Computed values

When MgIrZn₂ (space group Fm-3m, no. 225) is calculated with r2SCAN meta-GGA, the cell volume V is 230.6 Å³, the number of atoms in the cell is 16 and the volume per atom is 14.41 Å³.
When Al₅PAs₃Sb (space group R3m, no. 160) is calculated with DFT (PBEsol), the cell volume V (hexagonal axes, 30 atoms) is 705.5 Å³.
We ran vdW-DF2 on Ca₂Sb (space group I4/mmm, no. 139) and found that its unit cell volume (12 atoms) is 397.3 Å³ and its volume per atom is 33.10 Å³.
When Hg₄TeSe₃ (space group P-43m, no. 215) is calculated with HSE06 hybrid DFT, the volume of the conventional unit cell is 248.2 Å³ and the number of formula units Z is 1.
When Zn₅SeTe₄ (space group Imm2, no. 44) is calculated with r2SCAN meta-GGA, the volume of the unit cell is 546.4 Å³ and the number of formula units Z is 2.
We ran r2SCAN+rVV10 on (NO)(BF₃)(B₂F₇) (space group P1, no. 1) and found that its unit cell volume (15 atoms) is 179.7 Å³.
We ran DFT-LDA on NbWSe3Te (space group P3m1) and found that its volume of the conventional unit cell (6 atoms) is 128.1 Å³.
When La₂GeCl₂ (space group R-3m, no. 166) is calculated with HSE06+D3, the conventional cell volume (hexagonal axes) is 468.1 Å³, the number of formula units Z is 3 and the volume per atom is 31.21 Å³.
When Sc₃CO₂ (space group P6₃/mmc, no. 194) is calculated with r2SCAN meta-GGA, the volume of the unit cell (Z = 2) is 141.8 Å³.
When MgAs₂O₆ (space group P-31m, no. 162) is calculated with rev-vdW-DF2, the conventional cell volume is 91.82 Å³ and the number of atoms in the cell is 9.
We ran HSE06 hybrid DFT on Sr₂MgP₂ (space group Cmc2₁, no. 36) and found that its unit cell volume (Z = 4) is 536.8 Å³.
We ran r2SCAN meta-GGA on MoV4 (space group P-1) and found that its conventional cell volume (Z = 1) is 68.49 Å³ and its volume per atom is 13.70 Å³.
We ran DFT (PBEsol) on Cu₂BC₂ (space group I4/mmm, no. 139) and found that its unit cell volume (10 atoms) is 94.14 Å³.
When farringtonite Mg₃(PO₄)₂ is calculated with optB86b-vdW, the unit cell volume (Z = 2) is 320.3 Å³.
We ran r2SCAN meta-GGA on Sc₂ZrTaN₅ (space group Cmc2₁, no. 36) and found that its unit-cell volume (Z = 4) is 413.6 Å³.
We ran DFT (PBE) on HfTi2N3Br3 (space group Pmmn) and found that its conventional cell volume (18 atoms) is 398.7 Å³.
We ran DFT-LDA on Ni and found that its cell volume V is 40.12 Å³, its number of atoms in the cell is 4 and its volume per atom is 10.03 Å³.
We ran LAK on MgBeSn2P2As2 (space group P1) and found that its volume of the unit cell (8 atoms) is 193.9 Å³.
We ran DFT (PBEsol) on θ-MnN (space group I4/mmm) and found that its unit-cell volume (4 atoms) is 34.12 Å³.
When HfZr₃O₈ (space group Amm2, no. 38) is calculated with PET-OMat-S (machine-learned potential), the volume of the conventional unit cell is 275.5 Å³, the number of formula units Z is 2 and the volume per atom is 11.48 Å³.
We ran vdW-DF2 on CdHg4S5 (space group I-4) and found that its unit cell volume is 587.5 Å³ and its number of formula units Z is 2.
We ran DFT (PBEsol) on ScZrPSe (space group R3m, no. 160) and found that its volume of the conventional unit cell (hexagonal axes) is 228.0 Å³ and its number of formula units Z is 3.
When BaSrNb2O6 (space group P4/mmm) is calculated with r2SCAN meta-GGA, the volume of the conventional unit cell is 134.7 Å³ and the number of formula units Z is 1.
When SnSiO₄ (space group C2, no. 5) is calculated with MACE-MPA-0 (machine-learned potential), the volume of the conventional unit cell is 445.4 Å³ and the number of formula units Z is 4.